| crystal | symmetry | case | theory | remark | result |
|---|---|---|---|---|---|
| YbHfRh2 | P4/mmm | - | r²SCAN | - | field gradient Vzz (Hf) 0.43 ×10²¹ V/m²; field gradient's asymmetry (Hf) 0.00; quadrupole coupling size (Hf) 34.8 MHz; highest NQR line (Hf) 7.45 MHz; field gradient Vzz (Rh) 0.36 ×10²¹ V/m²; field gradient's asymmetry (Rh) 0.00 |
| AgC5O3NH4S | C2 | holes | HSE06 + spin-orbit coupling | The holes are so heavy that they may hop rather than move in bands, which the calculation assumes | highest power factor over relaxation time (300 K) 6.6 ×10¹⁰ W/(m K² s); highest power factor over relaxation time (600 K) 6.8 ×10¹⁰ W/(m K² s); highest power factor over relaxation time (900 K) 7.4 ×10¹⁰ W/(m K² s) |
| YCo4Ge2 | P42/mnm | - | r²SCAN + spin-orbit coupling | - | spin magnetisation 0.72 T |
| Ca3La2Ir2 | C2/m | - | r²SCAN | - | theoretical band gap 0.00 eV |
| Sb4S3Se2Te | P3m1 | - | rev-vdW-DF2 | - | volume 27.1 Å³/atom |
| cristobalite-like GeSe2 | I-42d | electrons | HSE06 + spin-orbit coupling | - | Seebeck coefficient at 900 K (doping 1e+18 per cm³) -659 μV/K; Seebeck coefficient at 900 K (doping 1e+19 per cm³) -461 μV/K; Seebeck coefficient at 900 K (doping 1e+20 per cm³) -270 μV/K; Seebeck coefficient at 900 K (doping 1e+21 per cm³) -127 μV/K |
| MgFeAlO4 | Imma | - | r²SCAN+U | - | field gradient Vzz (Mg) 0.82 ×10²¹ V/m²; field gradient's asymmetry (Mg) 0.33; quadrupole coupling size (Mg) 3.95 MHz; highest NQR line (Mg) 1.16 MHz; field gradient Vzz (Fe) 1.11 ×10²¹ V/m²; field gradient's asymmetry (Fe) 0.61 |
| HfV2O6 | C2/m | at a temperature of 600 K | r²SCAN+U | - | frequency below which heat is carried (50%) 61 cm-1; frequency below which heat is carried (90%) 547 cm-1 |
| GexPt1−xO2 (x = 0.5) | P42/mnm | random-alloy phase | r²SCAN | The cell didn't keep the structure that is given, since the atoms of one kind of site moved 0.14 Å together, so its values are those of a distorted form | mean lengths of the given structures bonds (Ge–O) 1.91 Å; mean lengths of the given structures bonds (Pt–O) 1.99 Å |
| C12H13BrO2 | C2 | - | r²SCAN+rVV10 | - | elastic constant (C11) 17.2 GPa; elastic constant (C12) 10.5 GPa; elastic constant (C13) 10.3 GPa; elastic constant (C22) 14.9 GPa; elastic constant (C23) 8.6 GPa; elastic constant (C33) 25.3 GPa |
| weberite-type calcium pyroantimonate | - | calcium vacancy, Wyckoff 4c, x = 0.25, y = 0.25, z = 0.25 | r²SCAN with HSE06 band edges | - | zero phonon line (electron capture at charge -1) 2.07 eV; relaxation energy (electron capture at charge -1) 1.31 eV; mean phonon energy (electron capture at charge -1) 53 meV; lower bound on the Huang Rhys factor (electron capture at charge -1) 24.5; classical barrier to nonradiative capture (electron capture at charge -1) 0.11 eV; emission peak if radiative (electron capture at charge -1) 0.76 eV |
| ScFe4Ge2 | P42/mnm | - | r²SCAN | elastically unstable | density 6.91 g/cm³ |